First-principles data

When Sr3Pt4Ge2 (C2/m) is calculated with r2SCAN meta-GGA, the energy above hull is 77 meV/atom, the cohesive energy is 4.89 eV/atom, the states at Fermi level is 0.38 per eV per atom, the unenhanced Sommerfeld coefficient is 8.19 mJ/(mol K²), the density is 9.40 g/cm³ and the formation energy with spin-orbit coupling is -0.871 eV/atom.